Computed values

crystal; symmetry; theory; reflectance (450 nm) [%]; reflectance (550 nm) [%]; reflectance (633 nm) [%]; reflectance (650 nm) [%]
Au7Sn; C2/m, No. 12; DFT-r2SCAN; 56; 70; 77; 78